Simulation summary

With self-consistent phonons (a learned potential corrected by r²SCAN, on DFT's structure as the potential relaxed it when warm), we obtain for β-zinc orthoarsenite (Zn3As2O6) a temperature above which the structure is dynamically stable by SCPH with a machine-learning potential corrected to r2SCAN of 0.0 K, an anharmonicity measure σ^A at 300 K without zero-point motion (SCPH, r2SCAN-corrected potential) of 0.24, a static-limit frequency of the lowest-lying mode that doubles the unit cell, from SCPH at 300 K with a machine-learned potential corrected to the r2SCAN level of 28 1/cm, a static frequency of the lowest-lying zone-centre optic mode at 300 K by SCPH with an interatomic potential corrected to the r2SCAN level of 28 1/cm, a SCPH lowest static phonon frequency of the superlattice at 300 K with an interatomic potential corrected to the r2SCAN level of 28 1/cm and a S_vib (300 K, SCPH, r2SCAN-corrected MLIP) of 251 J/(mol K).
Calculations on SiSeS [P21/c] with self-consistent phonons (a learned potential corrected by r²SCAN+rVV10, on DFT's structure as the potential relaxed it when warm) yield a temperature above which the structure is dynamically stable by SCPH with a machine-learning potential corrected to r2SCAN of 0.0 K, an anharmonicity measure σ^A at 300 K without zero-point motion (SCPH, r2SCAN-corrected potential) of 0.18, a static-limit frequency of the lowest-lying mode that doubles the unit cell, from SCPH at 300 K with a machine-learned potential corrected to the r2SCAN level of 25 1/cm, a static frequency of the lowest-lying zone-centre optic mode at 300 K by SCPH with an interatomic potential corrected to the r2SCAN level of 58 1/cm, a SCPH lowest static phonon frequency of the superlattice at 300 K with an interatomic potential corrected to the r2SCAN level of 25 1/cm and a S_vib (300 K, SCPH, r2SCAN-corrected MLIP) of 84.9 J/(mol K).